| Compound | Symmetry | System | Functional | Remark | Result |
|---|---|---|---|---|---|
| Bi14Mo5O36 | C2, no. 5 | bismuth vacancy, 4c lattice site at (0.24, 0.0, 0.81) in reduced coordinates | HSE06 | - | (+/3-) charge transition level above the VBM 1.63 eV; (+/3-) charge transition level below the CBM 2.00 eV |
| amorphous Si4O5N2 | - | Ga on Si's site, mean over sites | r2SCAN | the same calculation in HSE06 failed its lab check in oxides; a learned potential made the glass | (0/-) charge transition level above the VBM 0.36 eV; (-/2-) charge transition level above the VBM 4.59 eV |
| CaGe4O9 | C2, no. 5 | oxygen vacancy, 4c lattice site at (0.22, 0.67, 0.4) in reduced coordinates | HSE06 | further charges may be stable | (2+/0) charge transition level above the VBM 3.13 eV; (2+/0) charge transition level below the CBM 2.04 eV |
| A-lanthanum(III) oxide | - | strontium substitutional on lanthanum neighboring a nitrogen substitutional on oxygen | r2SCAN | N_O–Sr_La(+6) may not be converged; the host may rearrange around N_O–Sr_La(+4); N_O–Sr_La(+4) may not be converged | (6+/4+) charge transition level above the VBM -0.32 eV |
| orthorhombic lanthanum indium oxide | - | interstitial hydrogen | HSE06 | - | (+/-) charge transition level above the VBM 3.92 eV; (+/-) charge transition level below the CBM 0.39 eV |
| Sr2Sb2O2Se3 | C2/m, no. 12 | nitrogen substitutional on selenium, site multiplicity 4, Wyckoff letter i, coordinates 0.37, 0, 0.3 | DD-RSH-CAM | By its imaginary polar vibration the perfect crystal would distort at 0 K, and these numbers are for the undistorted form | (0/-) charge transition level above the VBM 0.00 eV; (0/-) charge transition level below the CBM 1.23 eV |
| Hf3ZrO8 | P1, no. 1 | fluorine substitutional on oxygen, 1a position with (x, y, z) = (0.34, 0.64, 0.6) | HSE06 | - | (+/0) charge transition level above the VBM 5.28 eV; (+/0) charge transition level below the CBM 0.50 eV; (0/-) charge transition level above the VBM 5.50 eV; (0/-) charge transition level below the CBM 0.28 eV |
| Li2Ti6O13 | C2/m | O vacancy, site 4i at 0.16 0 0.9 | HSE06 | further charges may be stable | (2+/+) charge transition level above the VBM 3.75 eV; (2+/+) charge transition level below the CBM 0.88 eV |
| hafnon (hafnium(IV) silicate) | - | titanium substitutional on hafnium neighboring a fluorine substitutional on oxygen | PBE0 | - | (+/0) charge transition level above the VBM 3.63 eV; (0/-) charge transition level above the VBM 6.22 eV; (-/3-) charge transition level above the VBM 7.03 eV |
| Cu2In2Te3S | C2 | In vacancy | r2SCAN+rVV10 with HSE06 band edges | - | (-/2-) charge transition level above the VBM 0.34 eV; (-/2-) charge transition level below the CBM 0.65 eV; (2-/3-) charge transition level above the VBM 0.65 eV; (2-/3-) charge transition level below the CBM 0.34 eV |
| cinnabar (mercury(II) sulfide) | - | oxygen substitutional on sulfur | r2SCAN+rVV10 with HSE06 band edges | - | (2+/0) charge transition level above the VBM 0.35 eV; (2+/0) charge transition level below the CBM 1.86 eV; (0/2-) charge transition level above the VBM 2.15 eV; (0/2-) charge transition level below the CBM 0.06 eV |
| BaLa2In2O7 | P42/mnm | Mg on La's site | HSE06 | further charges may be stable | (+/0) charge transition level above the VBM 0.11 eV; (+/0) charge transition level below the CBM 3.97 eV; (0/-) charge transition level above the VBM 0.40 eV; (0/-) charge transition level below the CBM 3.68 eV |
| MgZn3S4 | P-43m, no. 215 | interstitial hydrogen | r2SCAN with HSE06 band edges | - | (+/-) charge transition level above the VBM 2.26 eV; (+/-) charge transition level below the CBM 1.31 eV |
| non-crystalline AlHfO (atomic ratio Al:Hf:O = 25:12.5:62.5) | - | lanthanum substitutional on hafnium, averaged over sites | HSE06 | this method failed its lab check; a learned potential made the glass | (0/-) charge transition level above the VBM 1.15 eV; (0/-) charge transition level below the CBM 4.58 eV |
| tetradymite-type Sb2Te2Se | - | fluorine substitutional on selenium | r2SCAN+rVV10 with HSE06 band edges | further charges may be stable | (+/0) charge transition level above the VBM 0.34 eV; (+/0) charge transition level below the CBM 0.00 eV |
| ZnSe (zinc monoselenide) | - | tantalum substitutional on zinc | r2SCAN with HSE06 band edges | further charges may be stable | (3+/2+) charge transition level above the VBM 0.47 eV; (3+/2+) charge transition level below the CBM 1.94 eV; (2+/+) charge transition level above the VBM 0.86 eV; (2+/+) charge transition level below the CBM 1.56 eV |